With r2SCAN+rVV10, we obtain for Tl4BaS7 (Pmn21) a unit cell volume of 646.3 Å³ and a number of formula units Z of 2.
With r2SCAN, we obtain for AlAuHf (P-62m, no. 189) a unit cell volume (9 atoms) of 162.5 Å³.
With SevenNet-0 (machine-learned potential), we obtain for HfZrN2 (P-3m1) a unit cell volume of 95.92 Å³ and a number of formula units Z of 2.
Calculations on WV6Ge (Pm-3, no. 200) with WC yield a unit cell volume of 107.9 Å³ and a number of formula units Z of 1.